Simulation summary

Task: estimate the the bands' velocities (r2SCAN, with PBEsol's spin-orbit correction) result for ScHfB4 in Pmma (spin-orbit: if heavy).
Answer: unscreened plasma frequency (r2SCAN, spin-orbit corrected where applicable) 4.44 eV